Calculated properties

Pb2ZrTiO6 (P4mm)
functional: r²SCAN
root mean square atomic displacement (Pb, ∥ c, 298 K): 0.088 Å
Pb RMS displacement ⊥ c at 298 K: 0.125 Å
root mean square atomic displacement (Zr, ∥ c, 298 K): 0.070 Å
Zr RMS displacement ⊥ c at 298 K: 0.063 Å
root mean square atomic displacement (Ti, ∥ c, 298 K): 0.082 Å
Ti RMS displacement ⊥ c at 298 K: 0.067 Å

layered perovskite lanthanum dititanate (P2_1, monoclinic)
functional: r²SCAN
La a-axis RMS displacement at 298 K: 0.065 Å
RMS atomic displacement (La, b axis, 298 K): 0.083 Å
root mean square atomic displacement (La, ∥ c, 298 K): 0.092 Å
Ti a-axis RMS displacement at 298 K: 0.072 Å
RMS atomic displacement (Ti, b axis, 298 K): 0.064 Å
root mean square atomic displacement (Ti, ∥ c, 298 K): 0.066 Å

IrNa4O4 (I4/m, tetragonal)
functional: r²SCAN
root mean square atomic displacement (Na, ∥ c, 298 K): 0.110 Å
Na RMS displacement ⊥ c at 298 K: 0.110 Å
root mean square atomic displacement (Ir, ∥ c, 298 K): 0.079 Å
Ir RMS displacement ⊥ c at 298 K: 0.080 Å
root mean square atomic displacement (O, ∥ c, 298 K): 0.112 Å
O RMS displacement ⊥ c at 298 K: 0.091 Å

Th2S3-type Ti2O3 (Pnma)
functional: r2SCAN+U
Ti a-axis RMS displacement at 298 K: 0.055 Å
RMS atomic displacement (Ti, b axis, 298 K): 0.053 Å
root mean square atomic displacement (Ti, ∥ c, 298 K): 0.057 Å
O a-axis RMS displacement at 298 K: 0.060 Å
RMS atomic displacement (O, b axis, 298 K): 0.063 Å
root mean square atomic displacement (O, ∥ c, 298 K): 0.062 Å

ThLa2S5 (Pnma, orthorhombic)
functional: r²SCAN
S a-axis RMS displacement at 298 K: 0.094 Å
RMS atomic displacement (S, b axis, 298 K): 0.090 Å
root mean square atomic displacement (S, ∥ c, 298 K): 0.090 Å

Ga2Mn3O8 (C2/m, monoclinic)
functional: r2SCAN+U
Mn a-axis RMS displacement at 298 K: 0.079 Å
RMS atomic displacement (Mn, b axis, 298 K): 0.056 Å
root mean square atomic displacement (Mn, ∥ c, 298 K): 0.068 Å
Ga a-axis RMS displacement at 298 K: 0.066 Å
RMS atomic displacement (Ga, b axis, 298 K): 0.060 Å
root mean square atomic displacement (Ga, ∥ c, 298 K): 0.073 Å

CrTeSe4 (P2/m)
functional: r2SCAN+rVV10
Cr a-axis RMS displacement at 298 K: 0.110 Å
RMS atomic displacement (Cr, b axis, 298 K): 0.081 Å
root mean square atomic displacement (Cr, ∥ c, 298 K): 0.080 Å
Te a-axis RMS displacement at 298 K: 0.126 Å
RMS atomic displacement (Te, b axis, 298 K): 0.084 Å
root mean square atomic displacement (Te, ∥ c, 298 K): 0.089 Å